First-principles data

Formula & Symmetry & System & Theory & Result \\
\hline
intermetallic CuPtNi$_{2}$Al$_{2}$ & Amm2, no. 38 & - & r²SCAN & longest center-to-vertex distance in the Cu coordination polyhedron 2.658 Å \\
intermetallic AgCu$_{2}$Al & Pm, no. 6 & -1.2% [010] uniaxial strain & r²SCAN & longest center-to-vertex distance in the Cu coordination polyhedron 2.788 Å; strain averaged over the two transverse directions 0.482 % \\